DFT results

r2SCAN+rVV10 run on K2NpGeTe4 (P2/m, no. 10) finished: cohesion energy = 3.55 eV atom⁻¹, theoretical density = 5.41 g cm⁻³, ΔH_f (incl. SOC) = -0.936 eV atom⁻¹